{"compound": "YCdIn", "space_group": "P6_3mc, no. 186", "method": "r²SCAN", "states at the Fermi level [per eV per atom]": 0.15}
{"compound": "Na5Tb4Si4O16F", "space_group": "I-4, no. 82", "method": "r²SCAN", "powder d [pm/V]": 0.12, "largest d with pump and harmonic polarised alike [pm/V]": 0.16, "Miller ratio [pm/V]": 0.015}
{"compound": "YbCuW2O8", "space_group": "P2/c", "system": "at 600 K", "method": "r²SCAN", "median speed (heat carriers along the worst direction) [km/s]": 1.3, "median lifetime (heat carriers along the worst direction) [ps]": 2.3}
{"compound": "HgZn2S3", "space_group": "R3m, no. 160", "method": "MACE-MPA-0 (machine-learned potential)", "lowest optical phonon at the zone centre (negative if imaginary) [cm⁻¹]": 37.58}
{"compound": "RuPtZnAl", "space_group": "F-43m, no. 216", "method": "r²SCAN", "mean Bader basin volume (Ru) [Å³]": 18.2, "mean Bader basin volume (Pt) [Å³]": 21.2, "mean Bader basin volume (Zn) [Å³]": 9.9, "mean Bader basin volume (Al) [Å³]": 4.9}
{"compound": "MgS", "space_group": "F-43m", "system": "gap: own, wavelength: 633, height: 127", "method": "MPB, on r²SCAN+rVV10", "least pitch of two waveguides at 633 nm [nm]": 1067}
{"compound": "chalcopyrite CuGaS2", "space_group": "I-42d, no. 122", "method": "r²SCAN", "mean Bader charge (Cu) [e]": 0.53, "mean Bader charge (Ga) [e]": 1.30, "mean Bader charge (S) [e]": -0.92}
{"compound": "La6Ir3Ge", "space_group": "P21/m", "method": "r²SCAN", "computed band gap [eV]": 0.0}
{"compound": "BaPtCm2O5", "space_group": "P4/mbm", "method": "r²SCAN shifted to the HSE06 gap", "onset of direct absorption at 1 per μm [eV]": 3.95, "computed onset above band gap [eV]": 0.02, "onset of direct absorption at 10 per μm [eV]": 4.11, "direct absorption at 589 nm [per μm]": 0.00, "efficiency of an ideal solar cell 0.5 μm thick by direct absorption [%]": 0.0}
{"compound": "MoSTe on PtTe2", "method": "r²SCAN+rVV10", "binding energy [meV/Å²]": 15.6, "spacing [Å]": 3.90, "interface dipole [eV]": -0.142}
{"compound": "ilmenite-type MgGeO3", "space_group": "R-3", "system": "+0.5% uniaxial strain along [0001]", "method": "HSE06", "electron effective mass [electron masses]": 0.35}
{"compound": "Mo64Nb36 glass", "method": "r²SCAN", "remark": "a learned potential made the glass", "density [g/cm³]": 9.27}